Simulation summary

| Formula | Symmetry | Case | Functional | Remark | Result |
|---|---|---|---|---|---|
| Ca2Hf2TiSn3O14 | Cc | - | HSE06 | - | theoretical lowest direct bandgap 4.79 eV |
| Sc2HfH6 | P-3m1 | - | Meep, on r²SCAN+D4 | - | wire-grid PER at 248 nm 19.0 dB; transmission of the wire grid at 248 nm 43 % |
| ordered Ge0.4Si0.6 | Imma | - | TM | doubtful: it includes the strain energy of another functional's geometry | E_form 0.02 eV per atom |
| Cr2AlC MAX phase | - | neutral C vacancy, C-rich | r2SCAN | - | ΔEf without atomic relaxation 1.12 eV; change in net magnetic moment 3.4 μ_B |
| chalcopyrite CuBSe2 | - | - | r2SCAN | - | r.m.s. amplitude of thermal vibration of Cu along the c-axis at T = 298 K 0.106 Å; root mean square atomic displacement (Cu, ⊥ c, 298 K) 0.102 Å; r.m.s. amplitude of thermal vibration of B along the c-axis at T = 298 K 0.081 Å; root mean square atomic displacement (B, ⊥ c, 298 K) 0.082 Å; r.m.s. amplitude of thermal vibration of Se along the c-axis at T = 298 K 0.077 Å; root mean square atomic displacement (Se, ⊥ c, 298 K) 0.073 Å |
| Y2Cu2Sn | Cmmm | - | r2SCAN | - | number of 5p electrons per tin atom in filled states 3.2; mean energy of the filled tin 5p states measured from the Fermi level -2.44 eV |
| Sc2Cr2Co15 | R-3m | - | r2SCAN | - | magnetization M 1.27 μ_B/atom |
| hexagonal La2O3 | - | substitutional F impurity at the O site neighboring the La vacancy | HSE06 | the host may rearrange around F_O–v_La(+1); F_O–v_La can rearrange into a lower defect; the host may rearrange around v_La(0) | Eb (energy cost of separating the pair) for (F(O)–V(La))^+ from F(O)^+ + V(La)^0 0.30 eV |